Simulation summary

Q: What does GGA-PBEsol give for PaPtGa [P-62m]?
A: The total spin moment is 0.4 μB/formula unit.

Task: estimate the r²SCAN result for Ti4TaN5 [I4/m].
Answer: total spin moment 0.00 μB/formula unit

Q: What does r²SCAN give for ZrZnAl2 [P4/mmm]?
A: The total spin moment is 0.00 μB/formula unit.

Task: estimate the r²SCAN result for ZnRu2O6 [P321].
Answer: total spin moment 0.01 μB/formula unit

Task: estimate the r2SCAN+rVV10 result for LaTe3 [Cmcm].
Answer: total spin moment 0.00 μB/formula unit

Q: What does r2SCAN+rVV10 give for SrZnAsF [P4/nmm]?
A: The total spin moment is 0.00 μB/formula unit.

Q: What does r²SCAN give for ZrRhGe [Pnma]?
A: The total spin moment is 0.00 μB/formula unit.

Q: What does r²SCAN give for PON [I212121]?
A: The total spin moment is 0.00 μB/formula unit.